orthorhombic CaRhBi [Pnma, no. 62]
functional: r2SCAN
unit cell volume: 277.4 Å³
number of atoms in the cell: 12